Calculated properties

ordered In$_{0.5}$Al$_{0.5}$P (space group I$\bar{4}$2d), at 300 K by DFT-r2SCAN → lattice thermal conductivity 28 W/mK, lattice contribution to thermal conductivity in the isotopically pure limit 28 W/mK, lattice thermal conductivity at a grain size of 100 nm 6.6 W/mK, phonon thermal diffusivity 18 mm²/s, volumetric heat capacity at constant volume 1.56 MJ/(m³ K), specific-heat-weighted anharmonic phonon linewidth in percent of frequency 0.57
lanthanum vanadate (space group P4/nbm), at 600 K by DFT-r2SCAN → lattice thermal conductivity 3.4 W/mK, lattice contribution to thermal conductivity in the isotopically pure limit 3.4 W/mK, lattice thermal conductivity at a grain size of 100 nm 2.9 W/mK, phonon thermal diffusivity 1.2 mm²/s, volumetric heat capacity at constant volume 2.85 MJ/(m³ K), specific-heat-weighted anharmonic phonon linewidth in percent of frequency 4.6
CaMg$_{3}$O$_{4}$ (space group Cmmm), at 600 K by DFT-r2SCAN → a-axis lattice thermal conductivity 6.8 W/mK, phonon thermal conductivity along b 6.4 W/mK, c-axis lattice thermal conductivity 7.0 W/mK
Ca$_{2}$SnSe$_{3}$ (space group P$\bar{3}$m1), at 300 K by r²SCAN+rVV10 → lattice thermal conductivity 1.9 W/mK, lattice contribution to thermal conductivity in the isotopically pure limit 1.9 W/mK, lattice thermal conductivity at a grain size of 100 nm 1.5 W/mK, phonon thermal diffusivity 1.2 mm²/s, volumetric heat capacity at constant volume 1.51 MJ/(m³ K), specific-heat-weighted anharmonic phonon linewidth in percent of frequency 4.0